Simulation summary

According to optB88-vdW, TaAu2 (space group Immm) has a cell volume V (Z = 2) of 104.8 Å³ and a volume per atom of 17.46 Å³. At the r2SCAN meta-GGA level, ScAg2AsS4 (space group P2/m) shows a cell volume V (Z = 1) of 153.4 Å³. According to r2SCAN+rVV10, V3Se2Te4 (space group P-6m2) has a cell volume V (9 atoms) of 223.5 Å³. According to DFT (PBE), KMn2F7 (space group C2/c) has a cell volume V of 632.8 Å³ and a number of atoms in the cell of 40. According to PET-MAD-S 1.6 (machine-learned potential), TaNbP2 (space group Imm2) has a cell volume V (8 atoms) of 126.8 Å³ and a volume per atom of 15.85 Å³. At the DFT (PBEsol) level, MoTi3CN (space group Amm2) shows a cell volume V (Z = 2) of 147.4 Å³. At the PET-OMat-S+D3(BJ) (machine-learned potential) level, InAl2P3 (space group P3m1) shows a cell volume V of 131.4 Å³, a number of atoms in the cell of 6 and a volume per atom of 21.89 Å³. At the HSE06 hybrid DFT level, PbSi3O8 (space group P3221) shows a cell volume V (Z = 3) of 520.2 Å³. At the AM05 level, Ca2SbBr (space group P-6m2) shows a cell volume V of 149.2 Å³ and a number of atoms in the cell of 4. At the r2SCAN meta-GGA level, Ba2LaB18 (space group P4/mmm) shows a cell volume V (Z = 1) of 226.2 Å³. At the mBEEF level, PtCu (space group Pm-3m) shows a cell volume V (Z = 1) of 25.97 Å³ and a volume per atom of 12.98 Å³. At the revPBE level, B2 ruthenium aluminide shows a cell volume V (Z = 1) of 27.39 Å³. At the HSEsol level, MgHgTe2 (space group R3m) shows a cell volume V (hexagonal axes) of 401.8 Å³ and a number of formula units Z of 3. According to DFT (PBEsol), CuSn (space group P6/mmm) has a cell volume V (6 atoms) of 112.6 Å³. According to r2SCAN meta-GGA, Pt2Al3 (space group P-3m1) has a cell volume V of 79.65 Å³ and a number of atoms in the cell of 5. According to r2SCAN meta-GGA, PdAl4Si (space group R-3m) has a cell volume V (hexagonal axes) of 313.9 Å³, a number of formula units Z of 3 and a volume per atom of 17.44 Å³. At the r2SCAN meta-GGA level, Ti5NbNi6 (space group Immm) shows a cell volume V (24 atoms) of 321.2 Å³. At the DFT (PBEsol) level, SrVCoP2 (space group I-4m2) shows a cell volume V (10 atoms) of 169.6 Å³. According to r2SCAN meta-GGA, RbLuMg3Se5 (space group P63mc) has a cell volume V (Z = 2) of 554.6 Å³. According to DFT (PBE), PZT 50/50 (Pb2ZrTiO6) (space group Pmm2) has a cell volume V (10 atoms) of 144.6 Å³. According to MACE-MPA-0 (machine-learned potential), potassium (K) (space group Im-3m) has a cell volume V of 149.6 Å³ and a number of atoms in the cell of 2. According to SOGGA11, Nb5MoSn2 (space group P-4m2) has a cell volume V (Z = 1) of 147.1 Å³. At the r2SCAN meta-GGA level, V2Co2SiGe (space group P-4m2) shows a cell volume V of 79.82 Å³ and a number of atoms in the cell of 6. According to r2SCAN meta-GGA, W2Cu (space group P-3m1) has a cell volume V of 44.20 Å³, a number of formula units Z of 1 and a volume per atom of 14.73 Å³.